Computed values

- monoclinic RbPtSb (space group P21/c): r2SCAN+rVV10 unit cell volume 367.1 Å³, number of formula units Z 4